Calculated properties

[DFT-PBEsol] Ti2Pt6B (space group Fm-3m) (remark: doubtful: two programs disagree under PBEsol; another spin order may be lower): magnetic moment = 2.59 μB/formula unit
[r2SCAN+rVV10] Sc5GeTe4 (space group #87): magnetic moment = 0.00 μB/formula unit
[r2SCAN+D4] Bi4TeSe2 (space group R-3m): magnetic moment = 0.00 μB/formula unit
[DFT (r2SCAN)] Mn2Co3 (space group #139): magnetic moment = 11.72 μB/formula unit
[r2SCAN+rVV10] MnFeSnSe3 (space group #6) (remark: the magnetic order is undecided): magnetic moment = 0.02 μB/formula unit
[DFT (r2SCAN)] BaAg2TiS4 (space group #23): magnetic moment = 0.00 μB/formula unit
[r2SCAN+D3] Nb6C3P2SI (space group #160): magnetic moment = 0.00 μB/formula unit
[DFT (r2SCAN)] CaAl2Se4 (space group P4/nbm): magnetic moment = 0.00 μB/formula unit
[DFT-PBE] Li3IrO4 (space group #13): magnetic moment = 0.00 μB/formula unit
[PBEsol+SOC] MnNi3 (space group I4/mmm) (remark: not the ground state): magnetic moment = 3.54 μB/formula unit
[r2SCAN+rVV10] CrB2O6 (space group #4): magnetic moment = 0.00 μB/formula unit
[r2SCAN+rVV10] Au2SnMoS6 (space group #1): magnetic moment = 0.00 μB/formula unit
[r2SCAN+U] Ag6NiF12 (space group #148): magnetic moment = 2.00 μB/formula unit
[r2SCAN+U+rVV10] Cs3Co2(ClO4)Cl6 (space group Cmm2): magnetic moment = 0.00 μB/formula unit
[DFT (r2SCAN)] CeGdS2 (space group #166): magnetic moment = 0.00 μB/formula unit
[DFT-PBE] ZrTiCu2 (space group #99) (remark: other calculations of this phase find no net moment): magnetic moment = 0.90 μB/formula unit
[DFT (r2SCAN)] La8ScTi3Ru4O24 (space group #2): magnetic moment = 1.00 μB/formula unit
[r2SCAN+U] RbMnZrF7 (space group #63): magnetic moment = 0.00 μB/formula unit
[DFT (r2SCAN)] KBaP (space group #189): magnetic moment = 0.00 μB/formula unit
[DFT (r2SCAN)] CrTa2O8 (space group #62): magnetic moment = 0.00 μB/formula unit
[DFT (r2SCAN)] ScNb3C4 (space group #221): magnetic moment = 0.00 μB/formula unit
[DFT (r2SCAN)] KTaW2O9 (space group #8): magnetic moment = 0.00 μB/formula unit
[DFT (r2SCAN)] RbVSe2 (space group #119) (remark: another spin order may be lower): magnetic moment = 2.0 μB/formula unit
[DFT (r2SCAN)] RaIn4S7 (space group #7): magnetic moment = 0.00 μB/formula unit
[r2SCAN+rVV10] KMnF4 (space group #2) (remark: the magnetic order is undecided): magnetic moment = 0.00 μB/formula unit
[DFT (r2SCAN)] InZr3S6 (space group #162): magnetic moment = 0.00 μB/formula unit
[DFT (r2SCAN)] CaY2Al3Si3 (space group #189): magnetic moment = 0.00 μB/formula unit
[PBEsol+U+SOC] Ca2VO3 (space group #71): magnetic moment = 0.00 μB/formula unit
[DFT (r2SCAN)] MnPd2Cd (space group #139): magnetic moment = 0.00 μB/formula unit
[SCAN] Hf2RuVO8 (space group #35) (remark: doubtful; another spin order may be lower): magnetic moment = 1.00 μB/formula unit
[HSEsol] PuIn2 (space group #65) (remark: not the ground state): magnetic moment = 0.00 μB/formula unit
[DFT (r2SCAN)] CuSi3 (space group #51): magnetic moment = 0.00 μB/formula unit